{"formula": "monoclinic HfZr2Ti3Al6", "sg": "C2/m", "xc": "rMS-RPBEl", "volume of the conventional unit cell (Z = 2) [Å³]": 427.0}
{"formula": "tetragonal Hf4Fe3Zn", "sg": "P4/mmm", "xc": "vdW-DF-cx", "unit cell volume [Å³]": 124.9, "number of formula units Z": 1}
{"formula": "nisbite (NiSb2)", "xc": "GGA-PBEsol", "unit-cell volume (Z = 2) [Å³]": 123.9, "volume per atom [Å³]": 20.64}
{"formula": "In2Al2NSb3", "sg": "Pmm2", "xc": "r²SCAN", "unit-cell volume (Z = 1) [Å³]": 209.0}